Simulation summary

At the HSE06 hybrid DFT level, the barium platinum germanide BaPtGe₃ in I4mm, No. 107 shows an electronic density of states near the Fermi level (within about 0.2 eV) of 0.291 states/eV per atom.

According to SCAN0, BaBi2O6 in P-31m (on the lattice of SrBi2O6) has a computed min. direct gap of 3.730 eV. In experiments on unstrained BaBi2O6 (P-31m), the optical gap is 2.6 eV (diffuse reflectance).

At the r²SCAN+rVV10 shifted to the HSE06 gap level, Ag₂In₂Se₆Si in Cc, No. 9 shows a computed absorption edge offset above Eg of 0.31 eV, an optical absorption edge at 10 μm⁻¹ (direct transitions only) of 2.95 eV, an α_dir(589 nm) of 4.1 per μm and a photovoltaic efficiency limit of a 0.5 μm film from direct optical transitions of 23.0 %.

At the r2SCAN meta-GGA level, the Ca-Zn compound CaZn₅ in P6/mmm, No. 191 shows an average linear thermal expansion coefficient at room temperature of 21.0 10⁻⁶/K, an αL (full QHA, 300 K) of 24.0 10⁻⁶/K, a thermal expansivity due to electrons of 0.1 10⁻⁶/K, a Grüneisen parameter γ at room temperature of 1.89, a thermal pressure coefficient γV at room temperature of 4.4 MPa/K and a ΔVZP/V_static of 0.64 % of volume.

At the r²SCAN shifted to the HSE06 gap level, melilite-type Be₂Er₂GeO₇ (remark: 4f levels left out) shows an optical absorption edge at 1 μm⁻¹ (direct transitions only) of 6.33 eV, a computed absorption edge offset above Eg of 0.01 eV, an optical absorption edge at 10 μm⁻¹ (direct transitions only) of 7.16 eV, an α_dir(589 nm) of 0.00 per μm and a photovoltaic efficiency limit of a 0.5 μm film from direct optical transitions of 0.0 %.

According to r2SCAN meta-GGA, the silver gold gallium sulfide AgAuGa₂S₄ in I4̄, No. 82 has a ∂Eg/∂p of 46.6 meV/GPa, a computed hydrostatic deformation potential of the gap (dE_g/dlnV) of -3.45 eV, a computed change in the smallest direct energy gap per unit volumetric strain of -3.45 eV and a K of 73.9 GPa.

According to r2SCAN meta-GGA, the scandium platinum antimonide ScPt₅Sb in P4/mmm, No. 123 has a plasma frequency ωp of 2.46 eV, an rms band velocity at the Fermi level of 5.66 ×10⁵ m/s, an electrical resistivity times electron MFP of 51.8 ×10⁻¹⁶ Ω m², a lowest free-carrier plasma energy of 2.20 eV, a maximum plasma frequency of 2.90 eV and a ρ0λ along the best axis of 41.5 ×10⁻¹⁶ Ω m².

At the r2SCAN meta-GGA level, the Hf-Ti-In compound HfTi₂In in P4/mmm, No. 123 shows an elastic shear modulus of 58.0 GPa, a modulus of elasticity of 146 GPa, a Poisson ratio of 0.26, a density of 8.32 g cm⁻³, a K of 102 GPa and a universal anisotropy index (5G_V/GR + KV/KR − 6) of 1.1.

According to r2SCAN meta-GGA, the lanthanum yttrium oxide LaY₃O₆ in Ia3̄, No. 206 has an average linear thermal expansion coefficient at room temperature of 6.7 10⁻⁶/K, a mean αL (300–1000 K) of 7.7 10⁻⁶/K, an αL (full QHA, 300 K) of 6.8 10⁻⁶/K, a Grüneisen parameter γ at room temperature of 1.29, a thermal pressure coefficient γV at room temperature of 2.8 MPa/K and a ΔVZP/V_static of 0.59 % of volume.

According to r²SCAN with HSE06 band edges, the Si(B) defect in BCuO₂ in I4̄2d, No. 122 (under the most favorable growth conditions for the defect) (remark: further charges may be stable) has an energy of formation for net charge +1 with the electron chemical potential at the VBM of 0.28 eV and an energy of formation for net charge -1 with the electron chemical potential at the VBM of 5.77 eV.

According to SevenNet-0 (machine-learned potential), the rubidium zirconium bromide Rb₂ZrBr₆ in Fm3̄m, No. 225 has an enthalpy of formation of -1.75 eV atom⁻¹.

At the MACE-MPA-0 (machine-learned potential) level, SrCu3SO3 in Pm shows an average volume per atom of 15.8 Å^3/atom.

At the r²SCAN+U level, the rubidium lithium neptunium bromide RbLiNpBr₆ in P3̄1c, No. 163 shows a size of the spin moment per neptunium atom with spin-orbit interaction included of 2.84 Bohr magnetons and a net spin moment μS from a spin-orbit calculation of 2.88 μB per formula unit.

According to r2SCAN meta-GGA, the calcium palladium gallium germanide CaPdGaGe₂ in I4̄m2, No. 119 has a R(450 nm) of 51 %, a R(550 nm) of 51 %, a R(633 nm) of 51 % and a R(650 nm) of 50 %.

At the r2SCAN meta-GGA level, the lanthanum zinc silicide La₅ZnSi₂ in I4/mcm, No. 140 shows an average volume per atom of 28.9 Å^3/atom.

At the r²SCAN+rVV10 level, C₁₂H₁₀O₂PbS₂ in P2₁/c, No. 14 shows a hole mass along the b-axis of 0.89 mₑ, a mh* along c of 1.4 mₑ and a mh* normal to the bc plane of 38 mₑ.